| compound | symmetry | system | theory | remark | volume [Å³/atom] |
|---|---|---|---|---|---|
| MnPd2In | Fm-3m | -1.5% biaxial strain in the (001) plane | HSE06 hybrid DFT | - | 16.5 |
| TeSe₂ | C2, monoclinic | - | optB88-vdW | - | 28.5 |
| InLaO₃ | Ia3̄, cubic | substitutionally disordered alloy | r2SCAN meta-GGA | The cell didn't keep the structure that is given, since its atoms moved up to 0.9 Å from their sites, so its values are those of a distorted form | 15.6 |
| CuC₂N₃ | Cmcm, orthorhombic | - | optB88-vdW | - | 12.8 |
| Hf₂CeON₃ | Pnma, orthorhombic | - | r2SCAN meta-GGA | - | 13.1 |
| Al₆RhNi₃Nb₂ | I4mm, tetragonal | at 20 GPa | PET-MAD-S 1.6 (machine-learned potential) | - | 12.3 |
| Pd₂Rh₃Ta₃ | Pmmm, orthorhombic | - | r2SCAN meta-GGA | - | 15.3 |
| V7Se12 | C2/m | - | r2SCAN+rVV10 | - | 19.7 |
| Fr₂S₃ | Cmc2₁, orthorhombic | - | r2SCAN+D3(BJ)-ATM+SOC | - | 35.8 |
| Zn₂Ni₉V | P4/mmm, tetragonal | - | r2SCAN meta-GGA | - | 10.9 |
| ZnHf₄C₂P | P6̄m2, hexagonal | - | GGA-PBEsol | - | 15.4 |
| LaBaCsCl₆ | P3̄1c, trigonal | - | r2SCAN+rVV10 | - | 39.2 |